Crystal & Space group & System & Theory & Remark & Result \\
\hline
orthorhombic PrFeSi2 & #63 & - & r2SCAN & 4f moments left out & d ln M/d ln V 1.36; bulk modulus (K) 101 GPa \\
Nb2VAuN & P4/mmm & - & r2SCAN & - & E_f -0.65 eV atom⁻¹ \\
orthorhombic Ag2ZnSiS4 & #31 & H interstitial defect (H_i) & r2SCAN with HSE06 band edges & - & (+1/−1) thermodynamic transition level above the valence band edge 1.56 eV; (+1/−1) thermodynamic transition level below the conduction band edge 0.98 eV \\
trigonal Hf2(CN2)N2 & #164 & - & r2SCAN & - & phonon free energy at 50 K 92 meV atom⁻¹; phonon free energy at 100 K 90 meV atom⁻¹; phonon free energy at 200 K 81 meV atom⁻¹; phonon free energy at 298 K 65 meV atom⁻¹; phonon free energy at 600 K -17 meV atom⁻¹; phonon free energy at 1000 K -176 meV atom⁻¹ \\
La6Ge2NS & P21/c & - & r2SCAN+rVV10 & - & calculated electronic band gap 0.00 eV \\
monoclinic SrNi(CN)4·5H2O & #12 & - & r2SCAN+rVV10 & - & electron mass 3° off the c-axis 0.45 m₀; electron mass in a direction 3° away from the perpendicular to the b–c plane 1.3 m₀ \\
BaYF5 & P4/mmm & -1.5% biaxial strain in the (001) plane & BLYP & - & strain energy Es 4.008 meV atom⁻¹; average in-plane stress (σxx + σyy)/2 (tensile > 0) -2.883 GPa \\
α-lead(II) orthovanadate & - & - & r2SCAN & signs depend on the cell's orientation & ionic contribution to the clamped EO tensor element r61 -4.68 pm/V; ionic contribution to the clamped EO tensor element r12 -4.00 pm/V; ionic contribution to the clamped EO tensor element r22 2.63 pm/V; ionic contribution to the clamped EO tensor element r41 2.91 pm/V; ionic contribution to the clamped EO tensor element r52 2.02 pm/V; ionic contribution to the clamped EO tensor element r43 -2.22 pm/V \\